Computed values

| Formula | Space group | Case | Method | Resistivity times mean free path, ρλ (along c) [10⁻¹⁶ Ω m²] |
|---|---|---|---|---|
| TaWMoAs3 | R3 | on the lattice of TaWMoP3 | DFT-r2SCAN | 8.659 |
| Zn$_2$RhCu | P4mm | - | DFT-PBEsol | 11.34 |
| Ta$_2$RuAl$_3$ | R$\bar{3}$m | keeping the Hf$_2$RuAl$_3$ lattice | DFT-PBEsol | 17.85 |